Ac₂O₂Te (space group #139) by r²SCAN+rVV10 => cell volume V 243.3 Å³, number of formula units Z 2
Sc5ZrCu4 (space group P4/mmm) by r2SCAN => unit cell volume (Z = 1) 183.2 Å³
NiBeSi3 (space group P3m1) by r2SCAN => cell volume 76.70 Å³, number of formula units Z 1
U₂Tc (space group #65) by r2SCAN => volume of the conventional unit cell 225.1 Å³, number of atoms in the cell 12
WMoPt₂Al₄ (space group #47) by r2SCAN => conventional cell volume (8 atoms) 119.1 Å³
Mn₂Fe₃Ga₃ (space group #65) by r2SCAN => unit cell volume (16 atoms) 205.4 Å³
Cd₅HgS₃TeSe₂ (space group #8) by Stillinger-Weber (force field) => conventional cell volume (24 atoms) 653.5 Å³
KDyVCl₆ (space group #163) by r²SCAN+U+rVV10 => unit cell volume 509.9 Å³, number of formula units Z 2
TlTa₂Te₄ (space group #166) by r²SCAN+rVV10 => unit cell volume (hexagonal axes, 21 atoms) 605.0 Å³, volume per atom 28.81 Å³
NaLi2BO3 (space group Imm2) by r2SCAN => unit cell volume 129.9 Å³, number of atoms in the cell 14
OsPdP (space group #216) by HSE06 => volume of the conventional unit cell (Z = 4) 170.7 Å³
CdZn3Te4 (space group I-42m) by r2SCAN => unit cell volume 481.8 Å³, number of atoms in the cell 16